First-principles data

1. Y3Zn2Ag (P-3m1): PET-OMAD-S (machine-learned potential) cell volume V 133.5 Å³, number of atoms in the cell 6, volume per atom 22.26 Å³
2. Pb5S4Se (P-1, no. 2): PET-OMat-S (machine-learned potential) cell volume V 276.5 Å³, number of formula units Z 1, volume per atom 27.65 Å³